Computed values

WRuRhPt (space group Pmmm, no. 47) by hybrid DFT (HSE06) => unit cell volume 56.81 Å³, number of atoms in the cell 4
PdNiGe (space group P4/nmm, no. 129) by DFT (PBEsol) => conventional cell volume (Z = 2) 79.89 Å³
Na2CdSnSeS3 (space group P1, no. 1) by DFT (PBEsol) => volume of the conventional unit cell 217.1 Å³, number of atoms in the cell 8, volume per atom 27.14 Å³
Ti3SO5 (space group P31m, no. 157) by LDA+U => unit cell volume (Z = 1) 123.8 Å³, volume per atom 13.76 Å³
cobalt(II) titanate (space group R-3, no. 148) by r²SCAN+rVV10 => unit cell volume (hexagonal axes, Z = 6) 303.2 Å³
monoclinic NiP2 (space group C2/c) by DFT (r2SCAN) => unit cell volume 176.3 Å³, number of formula units Z 4, volume per atom 14.69 Å³
AuBi (space group Cmcm) by DFT (LDA) => cell volume V (Z = 4) 198.2 Å³, volume per atom 24.78 Å³
bismuth pyrotitanate (space group C2/m, no. 12) by DFT (PBEsol) => unit cell volume 324.4 Å³, number of formula units Z 2
HfTi3N4Br4 (space group Pm, no. 6) by HSE06+D3(BJ) => cell volume 192.1 Å³, number of atoms in the cell 12
Sr2La4Mg2RuO12 (space group I4/mmm, no. 139) by DFT (r2SCAN) => unit cell volume 569.5 Å³, number of formula units Z 2, volume per atom 13.56 Å³
Nb4TaC5 (space group I4/m, no. 87) by PET-OMat-S (machine-learned potential) => unit cell volume (20 atoms) 227.8 Å³
BaCuAlSi2 (space group I-4m2) by DFT (r2SCAN) => unit-cell volume 198.5 Å³, number of formula units Z 2, volume per atom 19.85 Å³